Computed values

KGdTe4 (potassium gadolinium telluride) (P4/nbm); r2SCAN+rVV10; square root of the c-axis mean-square displacement (MSD) of K at 298 K: 0.138 Å; rms displacement of K perpendicular to c at 298 K: 0.163 Å; square root of the c-axis mean-square displacement (MSD) of Gd at 298 K: 0.131 Å; rms displacement of Gd perpendicular to c at 298 K: 0.098 Å; square root of the c-axis mean-square displacement (MSD) of Te at 298 K: 0.137 Å; rms displacement of Te perpendicular to c at 298 K: 0.109 Å
Ba2RhO4 (barium rhodium oxide) (I41/acd); r2SCAN; square root of the c-axis mean-square displacement (MSD) of Ba at 298 K: 0.077 Å; rms displacement of Ba perpendicular to c at 298 K: 0.082 Å; square root of the c-axis mean-square displacement (MSD) of Rh at 298 K: 0.062 Å; rms displacement of Rh perpendicular to c at 298 K: 0.058 Å; square root of the c-axis mean-square displacement (MSD) of O at 298 K: 0.103 Å; rms displacement of O perpendicular to c at 298 K: 0.102 Å
Li2Sn(OH)6 (lithium hexahydroxostannate) (P21/c); r2SCAN; root mean square displacement (RMSD) of O along the crystallographic a axis at 298 K: 0.101 Å; rms displacement of O along the b axis at 298 K: 0.109 Å; square root of the c-axis mean-square displacement (MSD) of O at 298 K: 0.105 Å; root mean square displacement (RMSD) of H along the crystallographic a axis at 298 K: 0.159 Å; rms displacement of H along the b axis at 298 K: 0.161 Å; square root of the c-axis mean-square displacement (MSD) of H at 298 K: 0.158 Å
FeSbO4 (Cmmm); r2SCAN+U; root mean square displacement (RMSD) of O along the crystallographic a axis at 298 K: 0.074 Å; rms displacement of O along the b axis at 298 K: 0.078 Å; square root of the c-axis mean-square displacement (MSD) of O at 298 K: 0.063 Å
MgNi2O3 (magnesium nickel oxide) (Immm); r2SCAN+U; root mean square displacement (RMSD) of Mg along the crystallographic a axis at 298 K: 0.063 Å; rms displacement of Mg along the b axis at 298 K: 0.066 Å; square root of the c-axis mean-square displacement (MSD) of Mg at 298 K: 0.065 Å; root mean square displacement (RMSD) of Ni along the crystallographic a axis at 298 K: 0.059 Å; rms displacement of Ni along the b axis at 298 K: 0.058 Å; square root of the c-axis mean-square displacement (MSD) of Ni at 298 K: 0.059 Å
ScOCl (scandium oxychloride) (Pmmn); r2SCAN+rVV10; root mean square displacement (RMSD) of Sc along the crystallographic a axis at 298 K: 0.071 Å; rms displacement of Sc along the b axis at 298 K: 0.071 Å; square root of the c-axis mean-square displacement (MSD) of Sc at 298 K: 0.103 Å; root mean square displacement (RMSD) of O along the crystallographic a axis at 298 K: 0.076 Å; rms displacement of O along the b axis at 298 K: 0.069 Å; square root of the c-axis mean-square displacement (MSD) of O at 298 K: 0.111 Å
IrCs2Te3O12 (C2/m); r2SCAN; root mean square displacement (RMSD) of Te along the crystallographic a axis at 298 K: 0.056 Å; rms displacement of Te along the b axis at 298 K: 0.053 Å; square root of the c-axis mean-square displacement (MSD) of Te at 298 K: 0.055 Å; root mean square displacement (RMSD) of O along the crystallographic a axis at 298 K: 0.093 Å; rms displacement of O along the b axis at 298 K: 0.092 Å; square root of the c-axis mean-square displacement (MSD) of O at 298 K: 0.093 Å
Ca2LaTaO6 (Pc); r2SCAN; root mean square displacement (RMSD) of Ta along the crystallographic a axis at 298 K: 0.061 Å; rms displacement of Ta along the b axis at 298 K: 0.060 Å; square root of the c-axis mean-square displacement (MSD) of Ta at 298 K: 0.062 Å; root mean square displacement (RMSD) of O along the crystallographic a axis at 298 K: 0.092 Å; rms displacement of O along the b axis at 298 K: 0.091 Å; square root of the c-axis mean-square displacement (MSD) of O at 298 K: 0.099 Å
MgPd3O6 (magnesium palladium oxide) (Cmmm); r2SCAN; root mean square displacement (RMSD) of Mg along the crystallographic a axis at 298 K: 0.122 Å; rms displacement of Mg along the b axis at 298 K: 0.086 Å; square root of the c-axis mean-square displacement (MSD) of Mg at 298 K: 0.072 Å; root mean square displacement (RMSD) of Pd along the crystallographic a axis at 298 K: 0.051 Å; rms displacement of Pd along the b axis at 298 K: 0.054 Å; square root of the c-axis mean-square displacement (MSD) of Pd at 298 K: 0.058 Å
Ca11C2N10 (P42/mnm); r2SCAN; square root of the c-axis mean-square displacement (MSD) of Ca at 298 K: 0.085 Å; rms displacement of Ca perpendicular to c at 298 K: 0.097 Å; square root of the c-axis mean-square displacement (MSD) of C at 298 K: 0.090 Å; rms displacement of C perpendicular to c at 298 K: 0.096 Å; square root of the c-axis mean-square displacement (MSD) of N at 298 K: 0.104 Å; rms displacement of N perpendicular to c at 298 K: 0.109 Å
Nd2MgTiO6 (P21/c); r2SCAN; root mean square displacement (RMSD) of Ti along the crystallographic a axis at 298 K: 0.062 Å; rms displacement of Ti along the b axis at 298 K: 0.063 Å; square root of the c-axis mean-square displacement (MSD) of Ti at 298 K: 0.061 Å; root mean square displacement (RMSD) of O along the crystallographic a axis at 298 K: 0.076 Å; rms displacement of O along the b axis at 298 K: 0.077 Å; square root of the c-axis mean-square displacement (MSD) of O at 298 K: 0.076 Å
M-YTaO4 (C2/c); r2SCAN; root mean square displacement (RMSD) of O along the crystallographic a axis at 298 K: 0.078 Å; rms displacement of O along the b axis at 298 K: 0.075 Å; square root of the c-axis mean-square displacement (MSD) of O at 298 K: 0.078 Å
BaPdSe2 (barium palladium selenide) (Cmcm); r2SCAN+rVV10; root mean square displacement (RMSD) of Se along the crystallographic a axis at 298 K: 0.102 Å; rms displacement of Se along the b axis at 298 K: 0.114 Å; square root of the c-axis mean-square displacement (MSD) of Se at 298 K: 0.120 Å
In3Te4 (indium telluride) (R-3m); r2SCAN+rVV10; square root of the c-axis mean-square displacement (MSD) of In at 298 K: 0.147 Å; rms displacement of In perpendicular to c at 298 K: 0.132 Å; square root of the c-axis mean-square displacement (MSD) of Te at 298 K: 0.122 Å; rms displacement of Te perpendicular to c at 298 K: 0.127 Å
V3Si2O8 (Pc); r2SCAN+U; root mean square displacement (RMSD) of V along the crystallographic a axis at 298 K: 0.064 Å; rms displacement of V along the b axis at 298 K: 0.058 Å; square root of the c-axis mean-square displacement (MSD) of V at 298 K: 0.060 Å; root mean square displacement (RMSD) of Si along the crystallographic a axis at 298 K: 0.056 Å; rms displacement of Si along the b axis at 298 K: 0.055 Å; square root of the c-axis mean-square displacement (MSD) of Si at 298 K: 0.059 Å
BeLi2SiTe4 (I-4); r2SCAN+rVV10; square root of the c-axis mean-square displacement (MSD) of Te at 298 K: 0.127 Å; rms displacement of Te perpendicular to c at 298 K: 0.118 Å
Cu2Ba2Te2S (C2/m); r2SCAN+rVV10; root mean square displacement (RMSD) of Te along the crystallographic a axis at 298 K: 0.101 Å; rms displacement of Te along the b axis at 298 K: 0.116 Å; square root of the c-axis mean-square displacement (MSD) of Te at 298 K: 0.114 Å; root mean square displacement (RMSD) of S along the crystallographic a axis at 298 K: 0.106 Å; rms displacement of S along the b axis at 298 K: 0.105 Å; square root of the c-axis mean-square displacement (MSD) of S at 298 K: 0.108 Å
CaBi4O9 (calcium bismuth oxide) (P2/c); r2SCAN; root mean square displacement (RMSD) of O along the crystallographic a axis at 298 K: 0.107 Å; rms displacement of O along the b axis at 298 K: 0.095 Å; square root of the c-axis mean-square displacement (MSD) of O at 298 K: 0.100 Å
InZn2PN4 (Pmn21); r2SCAN; root mean square displacement (RMSD) of P along the crystallographic a axis at 298 K: 0.053 Å; rms displacement of P along the b axis at 298 K: 0.054 Å; square root of the c-axis mean-square displacement (MSD) of P at 298 K: 0.054 Å; root mean square displacement (RMSD) of N along the crystallographic a axis at 298 K: 0.066 Å; rms displacement of N along the b axis at 298 K: 0.066 Å; square root of the c-axis mean-square displacement (MSD) of N at 298 K: 0.066 Å
Sn3O4 (tritin tetroxide) (P21/c); r2SCAN+rVV10; root mean square displacement (RMSD) of Sn along the crystallographic a axis at 298 K: 0.087 Å; rms displacement of Sn along the b axis at 298 K: 0.080 Å; square root of the c-axis mean-square displacement (MSD) of Sn at 298 K: 0.083 Å; root mean square displacement (RMSD) of O along the crystallographic a axis at 298 K: 0.100 Å; rms displacement of O along the b axis at 298 K: 0.097 Å; square root of the c-axis mean-square displacement (MSD) of O at 298 K: 0.090 Å
Y3NS3 (Pnma); r2SCAN; root mean square displacement (RMSD) of Y along the crystallographic a axis at 298 K: 0.083 Å; rms displacement of Y along the b axis at 298 K: 0.075 Å; square root of the c-axis mean-square displacement (MSD) of Y at 298 K: 0.085 Å; root mean square displacement (RMSD) of N along the crystallographic a axis at 298 K: 0.084 Å; rms displacement of N along the b axis at 298 K: 0.079 Å; square root of the c-axis mean-square displacement (MSD) of N at 298 K: 0.078 Å
MnAg2SiSe4 (Pmn21); r2SCAN+rVV10; root mean square displacement (RMSD) of Si along the crystallographic a axis at 298 K: 0.116 Å; rms displacement of Si along the b axis at 298 K: 0.122 Å; square root of the c-axis mean-square displacement (MSD) of Si at 298 K: 0.117 Å; root mean square displacement (RMSD) of Se along the crystallographic a axis at 298 K: 0.150 Å; rms displacement of Se along the b axis at 298 K: 0.141 Å; square root of the c-axis mean-square displacement (MSD) of Se at 298 K: 0.138 Å
Tl2ZrS3 (P21/m); r2SCAN+rVV10; root mean square displacement (RMSD) of Tl along the crystallographic a axis at 298 K: 0.164 Å; rms displacement of Tl along the b axis at 298 K: 0.149 Å; square root of the c-axis mean-square displacement (MSD) of Tl at 298 K: 0.154 Å; root mean square displacement (RMSD) of Zr along the crystallographic a axis at 298 K: 0.104 Å; rms displacement of Zr along the b axis at 298 K: 0.087 Å; square root of the c-axis mean-square displacement (MSD) of Zr at 298 K: 0.105 Å
marinite Li2CoS2O8; r2SCAN+U; root mean square displacement (RMSD) of Li along the crystallographic a axis at 298 K: 0.125 Å; rms displacement of Li along the b axis at 298 K: 0.109 Å; square root of the c-axis mean-square displacement (MSD) of Li at 298 K: 0.120 Å; root mean square displacement (RMSD) of Co along the crystallographic a axis at 298 K: 0.088 Å; rms displacement of Co along the b axis at 298 K: 0.081 Å; square root of the c-axis mean-square displacement (MSD) of Co at 298 K: 0.091 Å